The (110) facet of Co1 Ir2 Pt1 (space group P4mm) (3.8-Å-thick slab) was studied in GGA-PBEsol, where its surface energy equals 2.93 J/m2.

Within r²SCAN+rVV10, defect chalcopyrite ZnIn₂Se₄ (T = 600 K) is found to have a lattice thermal conductivity within one 100 nm grain (a) of 1.6 W/(m K), a lattice thermal conductivity within one 100 nm grain (b) of 1.6 W/(m K) and a lattice thermal conductivity within one 100 nm grain (c) of 1.6 W/(m K).

Within HSE, Cl1 Pb1 Se1 (space group C2/m) is found to have a calculated least direct gap of 1.76 eV, a calculated band gap with spin-orbit coupling of 1.43 eV and a calculated least direct gap with spin-orbit coupling of 1.47 eV.

K₃PuO₄(OH)₂·2H₂O (space group P2₁/c) (T = 300 K) was studied in r²SCAN, where its frequency below which heat is carried (50%) equals 38 cm-1 and its frequency below which heat is carried (90%) equals 130 cm-1.